Compound & Space group & Method & Result \\
\hline
K$_{2}$SnCl$_{4}$·H$_{2}$O & Pnma & r2SCAN shifted to the HSE06 gap & refractive index at 589 nm (along a) 1.83; refractive index at 589 nm (along b) 1.81; refractive index at 589 nm (along c) 1.77 \\
Sc2W3O12 & Pbcn & r2SCAN shifted to the HSE06 gap & refractive index at 589 nm (along a) 1.81; refractive index at 589 nm (along b) 1.82; refractive index at 589 nm (along c) 1.81 \\
GaRhSe3 & Pnma & r2SCAN+rVV10 shifted to the HSE06 gap & refractive index at 589 nm (along a) 3.72; refractive index at 589 nm (along b) 3.91; refractive index at 589 nm (along c) 3.59 \\
TiLiK$_{2}$As$_{2}$ & Ibam & r2SCAN+rVV10 shifted to the HSE06 gap & refractive index at 589 nm (along a) 2.66; refractive index at 589 nm (along b) 2.53; refractive index at 589 nm (along c) 3.23 \\
Ta$_{3}$PoI$_{7}$ & P3m1 & r2SCAN+rVV10 shifted to the HSE06 gap & refractive index at 589 nm (across c) 3.15; refractive index at 589 nm (along c) 3.28 \\
TaSrAsO$_{6}$ & P312 & r2SCAN shifted to the HSE06 gap & refractive index at 589 nm (across c) 1.96; refractive index at 589 nm (along c) 1.84 \\
Ce$_{3}$LaCs$_{4}$S$_{8}$ & R$\bar{3}$m & r2SCAN+rVV10 shifted to the HSE06 gap & refractive index at 589 nm (across c) 2.09; refractive index at 589 nm (along c) 2.01 \\
ScMnSe$_{3}$ & C2/m & r2SCAN shifted to the HSE06 gap & refractive index at 589 nm (along b) 2.80; refractive index at 589 nm (at 44° from c) 3.12; refractive index at 589 nm (at 21° from a) 3.12 \\
chromium phosphorus tetrasulfide & C2/m & r2SCAN+rVV10 shifted to the HSE06 gap & refractive index at 589 nm (perpendicular to the ab plane) 2.51; refractive index at 589 nm (along b) 2.95; refractive index at 589 nm (along a) 3.01 \\
Zn$_{4}$Yb$_{8}$Ba$_{5}$O$_{21}$ & I4/m & r2SCAN shifted to the HSE06 gap & refractive index at 589 nm (across c) 1.95; refractive index at 589 nm (along c) 1.96 \\
NiLi$_{2}$H$_{5}$ & Cmcm & r2SCAN shifted to the HSE06 gap & refractive index at 589 nm (along a) 0.98; refractive index at 589 nm (along b) 1.97; refractive index at 589 nm (along c) 2.08 \\
RbGeI3 & P212121 & r2SCAN+rVV10 shifted to the HSE06 gap & refractive index at 589 nm (along a) 2.62; refractive index at 589 nm (along b) 2.52; refractive index at 589 nm (along c) 2.49 \\
Fe$_{3}$CaO$_{5}$ & Cmcm & r2SCAN+U shifted to the HSE06 gap & refractive index at 589 nm (along a) 2.51; refractive index at 589 nm (along b) 2.79; refractive index at 589 nm (along c) 2.44 \\
GaNaSeS & Cc & r2SCAN+rVV10 shifted to the HSE06 gap & refractive index at 589 nm (at 17° from c) 2.24; refractive index at 589 nm (at 26° from a) 2.35; refractive index at 589 nm (along b) 2.38 \\
Au$_{4}$RbCsP$_{2}$ & I$\bar{4}$m2 & r2SCAN+rVV10 shifted to the HSE06 gap & refractive index at 589 nm (across c) 3.75; refractive index at 589 nm (along c) 6.02 \\
cesium pentatitanate & C2/m & r2SCAN shifted to the HSE06 gap & refractive index at 589 nm (at 43° from a) 1.97; refractive index at 589 nm (along b) 1.98; refractive index at 589 nm (at 14° from c) 2.10 \\
MgTi$_{2}$O$_{10}$P$_{2}$ & P2$_{1}$/c & r2SCAN shifted to the HSE06 gap & refractive index at 589 nm (at 42° from a) 1.82; refractive index at 589 nm (along b) 1.83; refractive index at 589 nm (at 13° from c) 2.00 \\
ordered Mg$_{0.125}$Cd$_{0.875}$O & P3m1 & r2SCAN shifted to the HSE06 gap & refractive index at 589 nm (across c) 2.17; refractive index at 589 nm (along c) 2.30 \\
T′-neodymium copper oxide & - & r2SCAN shifted to the HSE06 gap & refractive index at 589 nm (across c) 2.63; refractive index at 589 nm (along c) 1.99 \\
TlRbSiTe$_{2}$S & C2/m & r2SCAN+rVV10 shifted to the HSE06 gap & refractive index at 589 nm (along b) 2.77; refractive index at 589 nm (at 22° from c) 2.81; refractive index at 589 nm (at 15° from a) 2.90 \\
V$_{3}$OF$_{11}$ & P$\bar{1}$ & r2SCAN+U+rVV10 shifted to the HSE06 gap & refractive index at 589 nm (at 43° from a) 1.66; refractive index at 589 nm (at 42° from b) 1.83; refractive index at 589 nm (nearly perpendicular to the ab plane) 1.89 \\
C14H14N2O4S & P-1 & r2SCAN+rVV10 shifted to the HSE06 gap & refractive index at 589 nm (at 8° from a) 1.72; refractive index at 589 nm (at 29° from b) 1.90; refractive index at 589 nm (at 35° from c) 2.05 \\
C19H16ClRh & C2 & r2SCAN+rVV10 shifted to the HSE06 gap & refractive index at 589 nm (along a) 1.89; refractive index at 589 nm (along b) 1.97; refractive index at 589 nm (perpendicular to the ab plane) 2.11 \\
MnOHCl & Pnma & r2SCAN+U+rVV10 shifted to the HSE06 gap & refractive index at 589 nm (along a) 1.79; refractive index at 589 nm (along b) 1.81; refractive index at 589 nm (along c) 1.79 \\
CoZnMgF$_{6}$ & P$\bar{3}$1c & r2SCAN+U shifted to the HSE06 gap & refractive index at 589 nm (across c) 1.51; refractive index at 589 nm (along c) 1.48 \\
Ba$_{3}$Sr$_{4}$B$_{3}$O$_{9}$F$_{5}$ & P6$_{3}$mc & r2SCAN shifted to the HSE06 gap & refractive index at 589 nm (across c) 1.67; refractive index at 589 nm (along c) 1.70 \\
BiNdCa$_{2}$O$_{6}$ & R3 & r2SCAN shifted to the HSE06 gap & refractive index at 589 nm (across c) 2.08; refractive index at 589 nm (along c) 2.03 \\
KAgS$_{2}$O$_{8}$ & P$\bar{1}$ & r2SCAN shifted to the HSE06 gap & refractive index at 589 nm (at 50° from c) 1.64; refractive index at 589 nm (at 35° from a) 3.15; refractive index at 589 nm (at 43° from b) 3.92 \\
ReTl$_{2}$I$_{2}$Br$_{4}$ & C2/m & r2SCAN+rVV10 shifted to the HSE06 gap & refractive index at 589 nm (at 11° from a) 2.57; refractive index at 589 nm (at 56° from c) 2.59; refractive index at 589 nm (along b) 2.60 \\
Cu2U3O8(CO3)2(OH)2·4H2O & P-1 & r2SCAN+rVV10 shifted to the HSE06 gap & refractive index at 589 nm (at 42° from a) 1.79; refractive index at 589 nm (at 12° from b) 1.80; refractive index at 589 nm (at 44° from c) 1.87 \\
RhPtNaO$_{4}$ & Imma & r2SCAN shifted to the HSE06 gap & refractive index at 589 nm (along a) 2.49; refractive index at 589 nm (along b) 2.52; refractive index at 589 nm (along c) 2.53 \\
C$_{8}$H$_{9}$Cl$_{2}$NO$_{4}$ & P$\bar{1}$ & r2SCAN+rVV10 shifted to the HSE06 gap & refractive index at 589 nm (at 33° from b) 1.71; refractive index at 589 nm (at 8° from c) 1.91; refractive index at 589 nm (at 33° from a) 2.37 \\